At the DFT-PBE level, CdSnF6 in R-3, #148 shows a volume of the unit cell (hexagonal axes, 24 atoms) of 404.7 Å³.
According to DFT-r2SCAN, Mg4PbBi in P4/mmm, #123 has a conventional cell volume of 167.9 Å³ and a number of formula units Z of 1.
At the BLYP level, AgCd2GaSe4 in Cm, #8 shows a cell volume of 480.2 Å³ and a number of atoms in the cell of 16.
According to r²SCAN+rVV10, Tl2MgGeSe4 in C2/c, #15 has a unit cell volume (Z = 8) of 1822 Å³.